Y6Zn2S [P21/c] by r2SCAN -> energy above hull (E_hull) 35 meV per atom, cohesive energy (E_coh) 4.06 eV/atom, DOS at EF 0.50 per eV per atom, unenhanced Sommerfeld coefficient γ 10.71 mJ/(mol K²), crystal density 4.76 g/cm³
TaMo2WN2 [P4mm] by PBEsol+DMFT -> Sommerfeld constant 5.640 mJ/(mol K²)
TiV4W [F-43m] by PBEsol+DMFT -> Sommerfeld constant 35.706 mJ/(mol K²)
dreyerite (BiVO4) by r2SCAN -> S_vib at 50 K 17.4 J/(mol K), S_vib at 100 K 49.2 J/(mol K), S_vib at 200 K 105.0 J/(mol K), S_vib at 298 K 147.6 J/(mol K), S_vib at 600 K 237.6 J/(mol K), S_vib at 1000 K 309.6 J/(mol K)
La2Ni5Zn2 [R-3m] by r2SCAN -> energy above hull (E_hull) 46 meV per atom, cohesive energy (E_coh) 4.08 eV/atom, DOS at EF 0.50 per eV per atom, unenhanced Sommerfeld coefficient γ 10.62 mJ/(mol K²), crystal density 8.30 g/cm³
Ru2BiO6 [P-31m], +2% biaxial strain in the (0001) plane by PBEsol+DMFT -> Sommerfeld constant 64.782 mJ/(mol K²)
hcp Sc [P63/mmc] by PET-OMAD-S (machine-learned potential) -> average linear thermal expansion coefficient at 300 K 8.135 ×10⁻⁶ K⁻¹, average Grüneisen parameter at 300 K 0.705, constant-pressure heat capacity at 300 K 23.97 J/(mol K), third-law entropy at 298.15 K 34.76 J/(mol K) [experiment: linear thermal expansion coefficient 10 10⁻⁶/K, Grüneisen parameter 1.17 (hcp, lattice part, thermal expansion and heat capacity), heat capacity 25.52 J/(mol K) (298.15 K), standard entropy 35 J/(mol K) (hexagonal)]
TiSe2 [Fd-3m] by r2SCAN -> energy above hull (E_hull) 21 meV per atom, cohesive energy (E_coh) 4.52 eV/atom, DOS at EF 0.04 per eV per atom, unenhanced Sommerfeld coefficient γ 0.30 mJ/(mol K²), crystal density 5.05 g/cm³ [experiment: TiSe2 (P-3m1): cohesive energy 4.49 eV per atom (heats of formation); TiSe2 (hexagonal, P-3m1): density 5.26 g/cm³]